Q: What does DFT-r2SCAN give for tetragonal LaY4Cu5 [P4/mmm, tetragonal]?
A: The interband ε_2 at 0.5 eV is 53, the interband ε_2 at 0.75 eV is 44, the interband ε_2 at 1 eV is 33, the interband ε_2 at 1.25 eV is 17, the interband ε_2 at 1.5 eV is 8.5 and the interband ε_2 at 2 eV is 7.1.

Q: What does PBEsol+DMFT at 600 K with a fixed double counting, paramagnetic give for monoclinic CoTi2S4 [C2/m, monoclinic]?
A: The E_g (DMFT, paramagnetic) is 0.0 eV, the max. local √⟨m_z²⟩ (DMFT) is 1.77 μ_B and the DMFT persistent local moment is 1.40 μ_B.

Task: estimate the DFT-r2SCAN result for NiAl15Ge16O48 [C2].
Answer: calculated bandgap 0.65 eV

Task: estimate the r²SCAN+rVV10 result for triclinic K4HfS4 [P-1, triclinic].
Answer: formation energy relative to the convex hull 0.0 meV atom⁻¹, atomization energy per atom 4.13 eV per atom, ρ_calc 2.72 g/cm^3 and formation energy E_f calculated with spin–orbit coupling (SOC) -1.612 eV per atom

Q: What does DFT-r2SCAN give for trigonal BaZnAsO [P-3m1, trigonal]?
A: The 5p orbital population per Ba atom (occupied states) is 5.8, the Ba 5p-band center vs. E_F (occupied states) is -12.71 eV, the 3d orbital population per Zn atom (occupied states) is 10, the Zn 3d-band center vs. E_F (occupied states) is -7.27 eV, the 4s orbital population per As atom (occupied states) is 1.8 and the As 4s-band center vs. E_F (occupied states) is -11.14 eV.

Task: estimate the DFT-HSE06 result for monoclinic KVMoO6 [Cm, monoclinic].
Answer: calculated lowest direct bandgap 4.17 eV

Q: What does DFT-PBEsol give for tetragonal Ca4CoCuAg2N2 [I4/mmm, tetragonal] (using the Sr4CoCuAg2N2 cell parameters)?
A: The electronic density of states near the Fermi level (within about 0.2 eV) is 0.539 states/eV per atom, the spin polarization ratio near the Fermi energy is -14.56 % and the largest local spin magnetic moment μ_spin is 0.921 μ_B.

Task: estimate the PET-OMat-S (machine-learned potential) result for rhombohedral ordered In0.625Al0.375As0.5Sb0.5 [R3m, rhombohedral].
Answer: K_0 46 GPa

Q: What does r²SCAN + spin-orbit coupling give for triclinic C6H3O2NCl2 [P-1, triclinic]?
A: The r2SCAN E_g w/ SOC is 2.40 eV.

Task: estimate the DFT-HSE06 result for rhombohedral Bi4Co6O19 [R3, rhombohedral].
Answer: calculated bandgap 0.00 eV

Task: estimate the r²SCAN+rVV10 shifted to the HSE06 gap result for trigonal Ca3Se2S [P-3m1, trigonal].
Answer: n_∞ 2.21, ε_inf 4.87, RI at 589 nm 2.30, birefringence Δn at long wavelengths 0.001, Δn(589 nm) 0.001 and Abbe number V_d 17

Q: What does DFT-r2SCAN give for rhombohedral CdSnF6 [R-3, rhombohedral] (T = 300 K)?
A: The phonon frequency at which cumulative κ_lat reaches 50% of the total is 38 1/cm and the phonon frequency at which cumulative κ_lat reaches 90% of the total is 128 1/cm.

Q: What does r²SCAN+rVV10 give for SrGaSb [Pnma]?
A: The plasma frequency is 0.97 eV, the root-mean-square Fermi velocity is 4.55 ×10⁵ m/s, the ρ_0λ product is 260 ×10⁻¹⁶ Ω m², the lowest Drude plasma frequency is 0.62 eV, the plasma frequency along the direction where it is highest is 1.37 eV and the product of bulk resistivity and mean free path (ρ_0λ) along the optimal axis is 142 ×10⁻¹⁶ Ω m².

Task: estimate the DFT-r2SCAN result for an Al–Sc defect pair (Al(Zr)–Sc(Hf)) in ordered Hf0.5Zr0.5O2 [Pc, monoclinic] (ordered mixed crystal) (remark: the host may rearrange around Al_Zr–Sc_Hf(0); Al_Zr–Sc_Hf can rearrange into a lower defect).
Answer: ε(0/2−) − E_v 0.63 eV

When FeAs2 (Pnnm) is measured, the band gap is 0.22 eV (marcasite/loellingite type, thermal gap, from slope Eg/2kT, intrinsic above 170 K, resistivity vs temperature).
Q: What does DFT-HSE06 give for löllingite (FeAs2)?
A: The calculated lowest direct bandgap is 1.74 eV and the calculated E_g (with SOC) is 1.29 eV.

Task: estimate the optB88-vdW result for the (1 0 0) surface plane of tetragonal Mg7Sn [I4/mmm, tetragonal] (film thickness 11.2 Å).
Answer: WF 3.31 eV

Task: estimate the DFT-r2SCAN result for tetragonal Rh3GeB [P4/mbm, tetragonal] (remark: metallic, and in good metals electrons carry most of the heat).
Answer: Pugh's ductility index (B/G) 2.94, longitudinal speed of sound 5.74 km s⁻¹, transverse speed of sound 2.78 km s⁻¹, average sound velocity 3.12 km s⁻¹, Debye temperature (Θ_D) 395 K and minimum lattice contribution to the thermal conductivity 1.1 W/(m K)

Task: estimate the DFT-PBEsol result for V substituting for Bi in Ba2BiTaO6 [R-3] (1 in 4).
Answer: M_tot per cell 2 μ_B and largest local spin magnetic moment μ_spin 1.613 μ_B

Task: estimate the DFT-r2SCAN result for HfMnSi2 [Pbam].
Answer: average net Bader charge per Hf atom 1.51 e, average net Bader charge per Mn atom 0.00 e and average net Bader charge per Si atom -0.75 e

Q: What does r²SCAN with HSE06 band edges give for a substitutional N impurity at the O site in orthorhombic Y3AlO6 [Cmc21, orthorhombic] (site 4a: 0 0.45 0.71)?
A: The zero-phonon line for electron capture in charge state 0 is 3.93 eV, the relaxation energy for electron capture in charge state 0 is 1.37 eV, the ⟨ħω⟩ (e⁻ capture, initial q = 0) is 54 meV, the lower bound to the Huang-Rhys S factor for electron capture at a centre in charge state 0 is 25.3 and the PL band maximum ħω_max for radiative capture of a CBM electron in charge state 0 is 2.56 eV.

Q: What does r²SCAN+U give for Cr2O3 [R-3]?
A: The N_v at 300 K is 2.4e+20 cm⁻³, the energy separation to the next valence band of the same spin is 0.19 eV and the E_VBM − E_VBM(opposite spin) is 0.22 eV.

Task: estimate the r²SCAN+D3(BJ)-ATM result for Sc3AlAs4S16 [I-4].
Answer: V/N 25.0 Å³/atom

Q: What does r²SCAN with HSE06 band edges give for a substitutional F impurity at the O site in rhombohedral Y3ScO6 [R-3, rhombohedral] (frac. coords [0.03, 0.21, 0.4], Wyckoff symbol 18f)?
A: The zero-phonon line for hole capture in charge state 0 is 5.15 eV, the structural relaxation energy after a defect of charge 0 captures a hole is 1.20 eV, the average phonon energy for hole capture in charge state 0 is 54 meV, the lower bound on the HR factor for hole capture at charge 0 is 22.2, the ΔE_b (classical, nonradiative hole capture, q = 0) is 3.26 eV and the luminescence peak if a centre of charge 0 captures a hole radiatively is 3.95 eV.

Q: What does DFT-r2SCAN give for Ta5Cu [C2/m]?
A: The 11 component of the elastic stiffness tensor in Voigt notation is 258 GPa, the 12 component of the elastic stiffness tensor in Voigt notation is 186 GPa, the 13 component of the elastic stiffness tensor in Voigt notation is 143 GPa, the 22 component of the elastic stiffness tensor in Voigt notation is 258 GPa, the 23 component of the elastic stiffness tensor in Voigt notation is 154 GPa and the 33 component of the elastic stiffness tensor in Voigt notation is 300 GPa.

Task: estimate the r²SCAN + spin-orbit coupling result for holes in tetragonal Ag4TeO5 [I4/m, tetragonal] (remark: The undoped crystal's own electrons and holes change the coefficient by 10 μV/K or more up to 10¹⁹ per cm³ at 300 K, up to 10²¹ at 600 K and up to 10²¹ at 900 K, and the second set's often at heavier doping and lower temperature too. Those values, of which some even have their sign reversed, hang on the gap, and on giving electrons and holes the same relaxation time. r2SCAN usually makes a gap too narrow. HSE06 gives these bands a gap of 0.86 eV).
Answer: absolute Seebeck coefficient S(T = 300 K) at doping level N = 1e+18 cm⁻³ -155 uV/K, absolute Seebeck coefficient S(T = 300 K) at doping level N = 1e+19 cm⁻³ 117 uV/K, absolute Seebeck coefficient S(T = 300 K) at doping level N = 1e+20 cm⁻³ 257 uV/K and absolute Seebeck coefficient S(T = 300 K) at doping level N = 1e+21 cm⁻³ 144 uV/K

Q: What does PET-OMAD-S+D3(BJ) (machine-learned potential) give for rhombohedral ordered Rb0.5K0.5Ba0.5Sr0.5Cl3 [R3, rhombohedral]?
A: The wavenumber of the lowest-lying optical phonon at the Brillouin zone centre (negative if imaginary) is 58.25 1/cm.

Task: estimate the PET-MAD-S 1.6 (machine-learned potential) result for the (1 0 0) surface plane of orthorhombic V5Mo [Cmmm, orthorhombic] (film thickness 4.2 Å).
Answer: E_surf 2.78 J m⁻²

Q: What does DFT-r2SCAN give for orthorhombic MnSb4 [Fmmm, orthorhombic]?
A: The electronic density of states near the Fermi level (within about 0.4 eV) is 0.498 states/eV per atom and the largest local spin magnetic moment μ_spin is 3.717 μ_B.

Q: What does DFT-r2SCAN give for orthorhombic LaPdCu2 [Cmcm, orthorhombic]?
A: The electric field gradient (EFG) V_zz at lanthanum nuclei is 5.18 ×10²¹ V/m², the asymmetry parameter η of the La EFG tensor is 0.16, the magnitude of e²qQ/h at the La site is 25.8 MHz, the frequency of the uppermost La NQR line is 5.51 MHz, the electric field gradient (EFG) V_zz at palladium nuclei is 10.8 ×10²¹ V/m² and the asymmetry parameter η of the Pd EFG tensor is 0.17.

Q: What does DD-RSH-CAM give for an Ag monovacancy in orthorhombic BaAgScS3 [Pnma, orthorhombic]?
A: The ε(0/−) − E_v is 0.36 eV and the E_c − ε(0/−) is 1.98 eV.

Task: estimate the DFT-r2SCAN result for tetragonal Y4AgIn3 [P4/mmm, tetragonal].
Answer: K_0 64 GPa

Task: estimate the DFT-r2SCAN result for rhombohedral Y4MgIn2 [R-3m, rhombohedral].
Answer: ρλ figure of merit along the worst transport axis 80.8 ×10⁻¹⁶ Ω m²